* Sm3AuO6 (P-1): r2SCANh (remark: 4f moments left out) net spin moment 0.00 Bohr magnetons per atom
* BiSc6S4 (P63/mmc): r2SCAN+rVV10 (remark: the magnetic order is undecided) net spin moment 0.07 Bohr magnetons per atom
* C12H16Cl4CuN2 (#15): r2SCAN+rVV10 net spin moment 0.00 Bohr magnetons per atom
* ScS (#194): r2SCAN+rVV10 net spin moment 0.00 Bohr magnetons per atom